CsKF2 in P4/mmm by PET-MAD-S 1.6 (machine-learned potential) => unit cell volume 94.62 Å³, number of atoms in the cell 4
Li2NiTi4O4(PO4)4 in P-1 by r2SCAN+U => unit cell volume 341.9 Å³, number of formula units Z 1, volume per atom 11.03 Å³
Cs2CuAuH6 in I4/mmm by r²SCAN => unit cell volume 358.4 Å³, number of atoms in the cell 20, volume per atom 17.92 Å³
Hg6PAs in P-6m2 by PBE+D3(BJ) => unit cell volume 178.0 Å³, number of formula units Z 1